Computed values

Q: What does DFT (r2SCAN) give for the (311) CaCu2Sn surface in Fm-3m?
A: The surface energy is 0.77 J/m2.

Q: What does r2SCAN+rVV10 give for the (0001) surface of LiYZn2S4 in P-3m1 (remark: may be polar)?
A: The surface energy is 1.30 J/m2.

Task: estimate the DFT (r2SCAN) result for the (001) SrZn12 surface in Ima2.
Answer: surface energy 0.79 J/m2

Q: What does r2SCAN+rVV10 give for the (10-12) AcHgIn surface in P6_3mc?
A: The surface energy is 0.97 J/m2.

Q: What does r2SCAN+rVV10 give for the (101) perovskite calcium zirconium sulfide surface?
A: The surface energy is 0.83 J/m2.

Task: estimate the DFT (PBEsol) result for the (11-20) Al4N2PAs surface in P3m1 (7.0 Å film).
Answer: surface energy 0.39 J/m2

Q: What does DFT (r2SCAN) give for the (130) surface of Ta2Si in Fddd?
A: The surface energy is 2.79 J/m2.

Q: What does DFT (r2SCAN) give for the (10-14) surface of SrCaO2 in R-3m?
A: The surface energy is 0.67 J/m2.

Q: What does DFT (r2SCAN) give for the (100) Y3ZrO surface in Pm-3m?
A: The surface energy is 1.10 J/m2.

Task: estimate the r2SCAN+rVV10 result for the (100) surface of Ga(NO2)(NO3)4 in I-4.
Answer: surface energy 0.18 J/m2

Q: What does DFT (r2SCAN) give for the (11-1) LaAlTcO5 surface in C2/c?
A: The surface energy is 1.48 J/m2.

Q: What does r2SCAN+U give for the (101) LiFe2GaRh2O8 surface in P2_12_12_1?
A: The surface energy is 1.71 J/m2.

Q: What does vdW-DF2 give for the (100) LaIrGe2Si surface in I4mm (8.8 Å film) (remark: doubtful: it includes the strain energy of another functional's geometry)?
A: The surface energy is 0.68 J/m2.

Task: estimate the DFT (r2SCAN) result for the (001) Ga11Se16 surface in P-4m2.
Answer: surface energy 0.23 J/m2

Q: What does r2SCAN+rVV10 give for the (111) Tl4Nb4O13 surface in Pmma (remark: perhaps lowered by a distortion)?
A: The surface energy is 0.93 J/m2.

Task: estimate the r2SCAN+rVV10 result for the (010) Cu2HgIn2S5 surface in Cm.
Answer: surface energy 0.61 J/m2

Q: What does PET-OMat-S (machine-learned potential) give for the (11-20) surface of In2Ga2PSb3 in P3m1 (8.7 Å film)?
A: The surface energy is 0.34 J/m2.

Q: What does DFT (r2SCAN) give for the (201) Ba3ZnO4 surface in Cmm2?
A: The surface energy is 0.47 J/m2.

Task: estimate the DFT (r2SCAN) result for the (201) CaPtSi surface in P2_13.
Answer: surface energy 1.26 J/m2

In experiments on CaF2 (Fm-3m), the surface energy is 0.45 J/m² (experimental).
Q: What does HSEsol give for the (311) cubic calcium fluoride surface (6.5 Å film) (remark: doubtful: it includes the strain energy of another functional's geometry)?
A: The surface energy is 0.92 J/m2.

Q: What does DFT (r2SCAN) give for the (111) YRh2B2 surface in Fddd?
A: The surface energy is 1.70 J/m2.

Q: What does DFT (r2SCAN) give for the (100) BaCaSb surface in P4/nmm (9.9 Å film)?
A: The surface energy is 0.44 J/m2.

Task: estimate the DFT (r2SCAN) result for the (111) YSnGe surface in Cmcm.
Answer: surface energy 0.83 J/m2

Measurements on Pb (fcc, Fm-3m) find a mean surface energy of 0.61 J/m² (value for 0 K).
Q: What does DFT (r2SCAN) give for the (111) face of Pb (lead) in Fm-3m?
A: The surface energy is 0.32 J/m2.

Task: estimate the DFT (PBEsol) result for the (0001) MgAg3Ga3 surface in R-3 (10.4 Å film).
Answer: surface energy 1.02 J/m2

Task: estimate the DFT (r2SCAN) result for the (110) face of auricupride (Cu3Au) (terminated by a half-occupied layer of Cu over CuAu).
Answer: surface energy 1.54 J/m2

Q: What does r2SCAN+U give for the (101) surface of La2MoO5 in I4/m (ending in O over La)?
A: The surface energy is 0.79 J/m2.

Task: estimate the DFT (r2SCAN) result for the (0001) Rh2AlGe2 surface in P-3m1.
Answer: surface energy 0.99 J/m2

Task: estimate the DFT (r2SCAN) result for the (101) BaCuSeF surface in P4/nmm (terminated by Se over CuF).
Answer: surface energy 0.47 J/m2

Q: What does DFT (r2SCAN) give for the (100) TlUO3 surface in Pm-3m?
A: The surface energy is 0.74 J/m2.

Task: estimate the DFT (r2SCAN) result for the (101) BaSr2GaO4F surface in I4/mcm (terminated by a half-occupied layer of O2F over Sr).
Answer: surface energy 0.96 J/m2

Task: estimate the DFT (r2SCAN) result for the (111) ZnMn2Se4 surface in Fd-3m (terminated by a half-occupied layer of Mn over Zn).
Answer: surface energy 0.53 J/m2